First-principles data

non-crystalline Ge<sub>32</sub>Se<sub>68</sub> was studied in r²SCAN+rVV10 (remark: a learned potential made the glass), where its mass density (ρ) equals 4.14 g cm⁻³. Within r²SCAN+rVV10, orthorhombic Ba<sub>4</sub>TeSe<sub>3</sub> (Pmmm) is found to have an E_above_hull of 19 meV/atom, a cohesive energy (E<sub>coh</sub>) of 4.75 eV per atom, a calculated density of 5.01 g cm⁻³ and a formation energy with SOC of -2.304 eV per atom. non-crystalline Si<sub>36</sub>C<sub>26</sub>N<sub>26</sub>H<sub>12</sub> (at.%, 2.905 g/cc) was studied in DFT-r2SCAN (remark: a learned potential made the glass), where its total dielectric constant (electronic + ionic) equals 9.796. Within DFT-r2SCAN, LaScZn17 (R3m) is found to have a single-crystal elastic constant C11 of 173 GPa, a single-crystal elastic constant C12 of 57.8 GPa, a single-crystal elastic constant C13 of 46.9 GPa, a single-crystal elastic constant C33 of 184 GPa, a single-crystal elastic constant C44 of 57.1 GPa and a single-crystal elastic constant C14 of -1.6 GPa. Tl2Pt2O7 (Fd-3m) was studied in DFT-r2SCAN, where its closest Pt–O contact distance equals 2.00 Å and its closest Tl–O contact distance equals 2.21 Å. Fe2 Gd1 Mg1 O6 (P1) was studied in r²SCAN+U shifted to the HSE06 gap, where its computed absorption onset energy minus bandgap equals 0.23 eV, its photon energy at which the direct absorption coefficient reaches 10 μm⁻¹ equals 1.72 eV, its absorption coefficient at 589 nm from direct transitions equals 23 per μm and its ideal solar cell efficiency for a 0.5 μm thick absorber with direct absorption only equals 27.0 %. Within DFT-r2SCAN, orthorhombic Bi<sub>2</sub>Al<sub>4</sub>O<sub>9</sub> (Pbam) (absolute temperature 600 K) is found to have a phonon frequency below which 50% of the heat is carried of 55 cm⁻¹ and a phonon frequency below which 90% of the heat is carried of 315 cm⁻¹. Within r²SCAN+rVV10, triclinic C<sub>30</sub>H<sub>32</sub>N<sub>2</sub>O<sub>8</sub> (P-1) is found to have a density of states effective mass for electrons of 13 m_0, a N<sub>C</sub> (300 K) of 1.2e+21 per cm³, an energy separation between the two lowest conduction bands of 0.83 eV, a m<sub>h</sub> of 8.3 m_0, a hole DOS mass m<sub>dh</sub> of 9.8 m_0 and an effective density of states for holes at room temperature of 7.7e+20 per cm³. A (110) slab of tetragonal Zr<sub>2</sub>TaFe (P4mm) (8.8 Å thick film) was studied in DFT (LDA), where its magnetic moment equals 0.08 μB per atom. tetragonal EuMg<sub>2</sub>Si<sub>2</sub> (I4/mmm) was studied in DFT-r2SCAN, where its interband ε<sub>2</sub> averaged over 800–2500 nm equals 18. monoclinic C<sub>4</sub>H<sub>4</sub>N<sub>6</sub>O<sub>2</sub> (P2<sub>1</sub>/c) was studied in r²SCAN+rVV10, where its E_above_hull equals 283 meV/atom, its cohesive energy (E<sub>coh</sub>) equals 4.82 eV per atom and its calculated density equals 1.93 g cm⁻³. Within r²SCAN+D3(BJ), Bi on the Te site (BiTe) in trigonal Hf<sub>3</sub>S<sub>3</sub>Se<sub>2</sub>Te (P3m1) (on 1 of 4 sublattice sites) is found to have a density of states within about 0.4 eV of the Fermi energy of 0.189 states/eV per atom. Within DFT-r2SCAN, tetragonal CaLa<sub>2</sub>Ta<sub>2</sub>N<sub>6</sub> (I4/mmm) is found to have a bulk modulus K of 146 GPa. Within DFT-r2SCAN, cubic CsBa<sub>3</sub>Ca<sub>12</sub>Nb<sub>16</sub>O<sub>48</sub> (Fm-3) is found to have a calculated density of 5.37 g cm⁻³, an E<sub>compound</sub> − E<sub>competing</sub> phases of 67 meV/atom, a cohesive energy (E<sub>coh</sub>) of 6.42 eV per atom and a N(E<sub>F</sub>) of 0.29 per eV per atom. Within DFT-HSE06, MgGa2S3Se (P1) is found to have a lowest q = 0 optical phonon frequency ν<sub>opt</sub> (minus sign if imaginary) of 98.10 cm⁻¹. Nb<sub>3</sub>Ga<sub>2</sub>/N-terminated diamond (110) was studied in r²SCAN with HSE06 band edges (remark: this method failed its lab check), where its n-type Schottky barrier height equals 2.88 eV and its p-type Schottky barrier height equals 2.42 eV. Within DFT-HSE06, tetragonal Cs<sub>3</sub>TaSe<sub>4</sub> (I-42m) is found to have a cell volume per atom of 51.4 A^3/atom. KLiPdF5 (C2/c) was studied in DFT-r2SCAN, where its mean net atomic charge of K from Bader analysis equals 0.91 e, its mean net atomic charge of Li from Bader analysis equals 0.92 e, its mean net atomic charge of Pd from Bader analysis equals 1.60 e and its mean net atomic charge of F from Bader analysis equals -0.69 e. Within DFT-r2SCAN, triclinic CuZnW<sub>2</sub>O<sub>8</sub> (P-1) is found to have a formation enthalpy of -1.96 eV per atom. orthorhombic ZrFe<sub>5</sub>Ge (Cmcm) was studied in DFT-r2SCAN, where its computed bandgap energy equals 0.00 eV. monoclinic KLiSiP<sub>2</sub> (C2/m) was studied in DFT-r2SCAN, where its hole eff. mass (b direction) equals 0.29 m_0 and its hole effective mass along a equals 1.1 m_0. Within r²SCAN+rVV10, a Cr (110)/TbZn (110) junction is found to have a separation work of 3.40 J m-2, a shortest interatomic distance across the interface of 2.58 Å and a contact potential difference of 1.18 eV. orthorhombic NaNiIrO<sub>4</sub> (Imma) was studied in r²SCAN+U, where its mean Bader basin volume V<sub>Bader</sub> of Na equals 8.6 Å3, its mean Bader basin volume V<sub>Bader</sub> of Ni equals 9.3 Å3, its mean Bader basin volume V<sub>Bader</sub> of Ir equals 12.2 Å3 and its mean Bader basin volume V<sub>Bader</sub> of O equals 13.3 Å3. tetragonal Ba<sub>2</sub>PdPt<sub>3</sub>Ge<sub>4</sub> (P-4m2) was studied in DFT-r2SCAN, where its R(450 nm) equals 44 %, its R(550 nm) equals 54 %, its R(633 nm) equals 66 % and its R(650 nm) equals 67 %. Within DFT-r2SCAN, Rb2Zn(SeO4)2·6H2O (P21/c) is found to have a single-crystal elastic constant C44 of 9.0 GPa, a single-crystal elastic constant C55 of 14.4 GPa, a single-crystal elastic constant C66 of 6.0 GPa, a single-crystal elastic constant C15 of -5.7 GPa, a single-crystal elastic constant C25 of 1.3 GPa and a single-crystal elastic constant C35 of -2.2 GPa. Mn on the Bi site (MnBi) in monoclinic AcBi<sub>3</sub>S<sub>6</sub> (P2<sub>1</sub>/m) (2e site (0.34, 0.25, 0.9)) was studied in r²SCAN+rVV10 with HSE06 band edges (remark: further charges may be stable), where its zero-phonon transition energy for electron capture by the q = 0 defect equals 1.23 eV, its lattice reorganization energy λ (e⁻ capture, initial q = 0) equals 0.50 eV, its average phonon energy ⟨ħω⟩ for electron trapping at a defect of charge 0 equals 28 meV, its lower bound on the Huang–Rhys factor S for electron capture in charge state 0 equals 17.7, its classical activation energy for non-radiative electron capture by a centre of charge 0 equals 0.27 eV and its luminescence band maximum for radiative capture of an electron by the defect with charge 0 equals 0.74 eV. triclinic Ni<sub>2</sub>Ru<sub>3</sub>Rh<sub>6</sub> (P-1) was studied in DFT-r2SCAN, where its magnetic moment equals 0.00 μB per atom. Within r²SCAN shifted to the HSE06 gap + spin-orbit coupling, rhombohedral Bi<sub>5</sub>Ga<sub>3</sub>Cl<sub>12</sub> (R-3c) is found to have a computed absorption onset energy minus bandgap of 0.01 eV, a photon energy at which the direct absorption coefficient reaches 10 μm⁻¹ of 2.90 eV, an absorption coefficient at 589 nm from direct transitions of 9.0 per μm and an ideal solar cell efficiency for a 0.5 μm thick absorber with direct absorption only of 13.4 %. the rhombohedral Al<sub>2</sub>O<sub>3</sub> (01-12)/AlInN<sub>2</sub> (010) [wurtzite (10-10)] interface was studied in r²SCAN+rVV10 with HSE06 band edges, where its VBO (Al<sub>2</sub>O<sub>3</sub> − AlInN<sub>2</sub>) equals -2.47 eV and its CBO (Al<sub>2</sub>O<sub>3</sub> − AlInN<sub>2</sub>) equals 3.21 eV. Within DFT-r2SCAN, dilute-limit Ga incorporation in L21 Co<sub>2</sub>FeAl (remark: it replaces Al) is found to have a solution enthalpy at the solid solubility limit of 0.00 eV and a ΔV of 0.3 Å³ per solute atom. Within Boltzmann equation in PET-MAD, on a structure that the potential relaxed and DFT didn't, orthorhombic Zn<sub>3</sub>WN<sub>4</sub> (Pmn2<sub>1</sub>) (temperature: 300) is found to have a coherence fraction κ<sub>C</sub>/κ<sub>L</sub> at room temperature (MLIP, BTE) of 0.40 %, a 4ph share of the total scattering rate of heat-carrying phonons at room temperature (phonon BTE with an ML potential) of 8.6 %, a phonon mean-free-path at a normalised accumulated thermal conductivity of 0.5 at room temperature (Peierls–Boltzmann equation, ML interatomic potential) of 250.0 nm, a κ<sub>L</sub> along a at room temperature (MLIP, BTE) of 45.50 W/m·K, a BTE-calculated LTC along the b axis at room temperature using a machine-learning force field (MLFF) of 41.27 W/m·K and a c-axis phonon thermal conductivity κ<sub>ph</sub> at room temperature (Boltzmann transport equation, MLFF) of 46.66 W/m·K. AlGe3N5 (Cmc21) was studied in DFT-r2SCAN, where its magnetic moment equals 0.00 μB per atom.